First-principles data

I4/mmm TiAl3(101) on Fm-3m Rb2SnCl6(111) by r2SCAN+rVV10 with HSE06 band edges (remark: this method failed a lab check: a barrier's change between two metals on one substrate) → electron barrier -0.29 eV, hole barrier 4.06 eV
P63/mmc Ti2AlN(10-10) on P42/mnm SnO2(100), fit 2 by r2SCAN+rVV10 with HSE06 band edges (remark: this method failed a lab check: a barrier's change between two metals on one substrate) → electron barrier -0.669 eV, hole barrier 3.52 eV
Pt(111) [Fm-3m]/Ca3BN3(110) [P4/mmm] by r2SCAN+rVV10 with HSE06 band edges (remark: this method failed a lab check: a barrier's change between two metals on one substrate) → electron barrier 1.06 eV, hole barrier 0.233 eV
InTe(110) [Fm-3m]/KAuO2(011) [Pmmm] by r2SCAN+rVV10 with HSE06 band edges (remark: this method failed a lab check: a barrier's change between two metals on one substrate) → electron barrier 0.562 eV, hole barrier 2.34 eV
Pm-3m ZrRu(100) on R-3c Ga2O3(01-12) by r2SCAN+rVV10 with HSE06 band edges (remark: this method failed a lab check: a barrier's change between two metals on one substrate) → electron barrier 0.76 eV, hole barrier 3.88 eV
CuAu3(111) [Pm-3m]/WS2(0001) [P6_3/mmc] by r2SCAN+rVV10 with HSE06 band edges (remark: this method failed a lab check: a barrier's change between two metals on one substrate) → electron barrier 0.69 eV, hole barrier 0.81 eV
PtCoO2(01-12) [R-3m]/TiO2(100) [P4_2/mnm] by r2SCAN+rVV10 with HSE06 band edges (remark: this method failed a lab check: a barrier's change between two metals on one substrate) → electron barrier 0.50 eV, hole barrier 2.88 eV
a-SiO1.45N0.36/InAs insulator-semiconductor interface by r2SCAN with hybrid band edges (remark: a learned potential made the glass; this method failed its lab check) → electron barrier 4.679 eV, hole barrier 2.483 eV
VNi3 on ZnO(000-1) by r2SCAN with HSE06 band edges (remark: this method failed its lab check) → electron barrier 0.42 eV, hole barrier 2.08 eV
TiN(100) [Fm-3m]/ZrSiO4(110) [I4_1/amd] by r2SCAN+rVV10 with HSE06 band edges (remark: this method failed a lab check: a barrier's change between two metals on one substrate) → electron barrier 1.26 eV, hole barrier 5.23 eV
Au(001) bonded to polar orthorhombic hafnia-structured ZrO2(100) by r2SCAN+rVV10 with HSE06 band edges → electron barrier 1.88 eV; vs measured: Au on ZrO2: Schottky barrier for electrons = 3.5 eV (ALD film on (100) Si, internal photoemission)
Au(111) [Fm-3m]/HfO2(001) [P4_2/nmc] by r2SCAN+rVV10 with HSE06 band edges (remark: this method failed a lab check: a barrier's change between two metals on one substrate) → electron barrier 2.24 eV, hole barrier 4.06 eV; vs measured: Au on HfO2: Schottky barrier for electrons = 3.7 eV (ALD film on (100) Si, internal photoemission)
Pt3Sn(111) bonded to WO3(001) by r2SCAN+rVV10 with HSE06 band edges → electron barrier 0.350 eV
TiW(100) [Fd-3m] [bcc (100)]/SrO(100) [Fm-3m] by r2SCAN+rVV10 with HSE06 band edges (remark: this method failed a lab check: a barrier's change between two metals on one substrate) → electron barrier 0.406 eV, hole barrier 4.37 eV
NbGe2(10-10) [P6_222]/PbTiO3(110) [Pm-3m] by r2SCAN+rVV10 with HSE06 band edges (remark: this method failed a lab check: a barrier's change between two metals on one substrate) → electron barrier 0.174 eV, hole barrier 2.53 eV
P21/c Pt5Se4(001) on C2/m Gd3BiO3(100) by r2SCAN+rVV10 with HSE06 band edges (remark: this method failed a lab check: a barrier's change between two metals on one substrate; 4f levels left out) → electron barrier 1.03 eV, hole barrier -0.41 eV